- Cs2MnP4O12 [P21/c]: HSE06 computed smallest valence-to-conduction band separation at the same k-point 5.71 eV
- Ag(NO3)2 [C2/c]: HSE06 computed smallest valence-to-conduction band separation at the same k-point 1.54 eV